compound & space group & case & theory & remark & result \\
\hline
amorphous HfO2 & - & Os(Hf), mean across sites & HSE06 & this method failed its lab check; a learned potential made the glass & (2+/1+) level relative to the valence band maximum 1.62 eV; (2+/1+) level's depth below the conduction band minimum 3.99 eV; (1+/0) level relative to the valence band maximum 2.71 eV; (1+/0) level's depth below the conduction band minimum 2.91 eV; (0/1-) level relative to the valence band maximum 3.48 eV; (0/1-) level's depth below the conduction band minimum 2.13 eV \\
CsAg2TiCl8 & No. 2 & - & r2SCAN+rVV10 & - & chlorine 3p band centre (filled states only, valence band top at zero) -2.71 eV \\
Bi4Co6O19 & No. 146 & - & r2SCAN+U & - & spontaneous magnetization 0.30 T; spin polarization at the Fermi level -87 % \\
LaZr4Se8 & R-3m & - & r2SCAN+rVV10 & - & volume per atom 26.7 Å^3/atom \\